First-principles data

Y₆ZnTe₃Se₂ (No. 12) / r2SCAN+rVV10 / shear modulus μ 40.5 GPa / elastic modulus 101 GPa / Poisson's ratio 0.25 / crystallographic density Dx 5.91 g/cc / bulk modulus −V(∂P/∂V) 67.6 GPa / elastic anisotropy index Aᵁ 1.2